Computed values

tetragonal Ba2 Cu1 O6 Te1 in I4/mmm by r²SCAN -> mean phonon frequency (Ba) 112 cm-1, mean phonon frequency (Cu) 184 cm-1, mean phonon frequency (Te) 251 cm-1, mean phonon frequency (O) 379 cm-1